## CaRu₂S₄O₂ [C2, #5]
LDA results
remark: doubtful: it includes the strain energy of another functional's geometry
energy of mixing from CaRu2O6 and CaRu2S6 in the P-31m structure: 111.3 meV/atom